1. C5FeO5 [C2/c], at 3 GPa: HSE06+D3 electron effective mass m* 3.00 m_e